| Compound | Space group | System | Functional | Remark | Result | measured |
|---|---|---|---|---|---|---|
| LuInPbCl6 | P312 | - | DFT (r2SCAN) | doubtful | directionally averaged hole effective mass (harmonic mean) 1.965 m₀ | - |
| BiCuW2O8 | P-1 | - | DFT (r2SCAN) | - | energy separation ΔE to the next valence band 0.52 eV | - |
| Ba2Ta5O9(201) | P4/mmm | - | DFT (r2SCAN) | - | surface formation energy 1.54 J/m² | - |
| ordered CdGe0.5Si0.5P2 | I-4 | p-type carriers | r²SCAN+SOC | - | maximum S²σ/τ at 300 K for abs(S) ≥ 100 μV/K 15 ×10¹⁰ W/(m K² s) | - |
| a-HfAlLaZrOx (Hf:Al:La:Zr = 42:25:21:12) | - | - | r²SCAN+rVV10 | a learned potential made the glass | Cahill-Pohl lower limit to the thermal conductivity at 300 K 0.93 W m⁻¹ K⁻¹; Cahill-Pohl lower limit to the thermal conductivity at high T 1.0 W m⁻¹ K⁻¹; longitudinal sound velocity 5.09 km/s; vT 2.65 km/s | - |
| Li8N2Po | I41md | - | DFT (r2SCAN) | - | E_hull 0.0 meV/atom; cohesion energy 2.84 eV per atom; mass per unit volume 3.60 g/cc; E_form (SOC) -0.601 eV per atom | - |
| Na2Ga2GeS6 | Fdd2 | - | DFT (r2SCAN) | - | stiffness matrix element C11 64.5 GPa; stiffness matrix element C12 20.0 GPa; stiffness matrix element C13 28.6 GPa; stiffness matrix element C22 51.7 GPa; stiffness matrix element C23 13.8 GPa; stiffness matrix element C33 34.2 GPa | - |
| wurtzite InP | P63mc | +1.5% uniaxial strain along [1-100] | DFT (PBEsol) | - | lowest zone-center optical phonon frequency (negative if imaginary) 51.98 1/cm; average κL at 300 K 57.64 W m⁻¹ K⁻¹; 300 K lattice thermal conductivity (LTC) transverse to the c axis 58.40 W m⁻¹ K⁻¹; c-axis component of the lattice thermal conductivity tensor at 300 K 56.12 W m⁻¹ K⁻¹; average κL at 300 K (isotopically pure) 58.08 W m⁻¹ K⁻¹ | InP (F-43m): thermal conductivity 0.68 W/(cm K) (300 K, n-type); unstrained InP (cubic, F-43m): thermal conductivity 70 W/(m K); unstrained InP (phase not stated): thermal conductivity 68 W/(m K) (substrate, typical value) |
| Ba2CdTaO6(100) | Fm-3m | - | r²SCAN+D3 | - | work function 4.30 eV | - |
| Na3LiNiRuO6 | C2 | - | r²SCAN+U shifted to the HSE06 gap | - | calculated absorption threshold measured from the band-gap energy 0.09 eV; threshold energy for direct absorption of 10 per micrometer 2.46 eV; direct-transition absorption coefficient α(589 nm) 0.00 per μm; ideal PCE at 0.5 μm absorber thickness (direct transitions only) 12.6 % | - |
| TiWAs2 | Pmc21 | - | PET-OMat-S (machine-learned potential) | - | lowest zone-center optical phonon frequency (negative if imaginary) 104.1 1/cm | - |
| Ag7AuF12 | Immm | - | DFT (r2SCAN) | - | magnetization M 0.00 Bohr magnetons per atom | - |